{"compound": "N2W", "space_group": "P63/mmc", "method": "DFT-r2SCAN", "cell volume (6 atoms) [Å³]": 57.06}
{"compound": "SrGaP", "space_group": "P3m1", "method": "AM05", "volume of the conventional unit cell [Å³]": 71.64, "number of formula units Z": 1, "volume per atom [Å³]": 23.88}
{"compound": "A15 V3Au", "space_group": "Pm-3n", "method": "DFT (LDA)", "unit cell volume (Z = 2) [Å³]": 108.1, "volume per atom [Å³]": 13.51}
{"compound": "Al9LiMg2Sb8Te4", "space_group": "I222", "method": "r²SCAN+rVV10", "volume of the unit cell (Z = 2) [Å³]": 1435}